Simulation summary

Task: estimate the LAK result for TaNbC2 (No. 187).
Answer: unit cell volume 46.04 Å³ and number of formula units Z 1